Computed values

According to r2SCAN+rVV10, Na2Cu4OSe2 in I4/mmm has a magnetization M of 0.00 μB per atom.
At the DFT-PBE level, K2MgTe2 in Ibam shows a magnetization M of 0.00 μB per atom.
According to DFT-r2SCAN, KOs2Si2 in I4/mmm has a magnetization M of 0.00 μB per atom.
At the DFT-r2SCAN level, Tl5O2 in R3m shows a flat-surface solar absorptance of 58 %, a −ε_1/ε_2 at 633 nm of 0.00, a reflectivity R(λ = 633 nm) of 33 % and a T_vis (daylight, 10 nm thick film) of 45 %.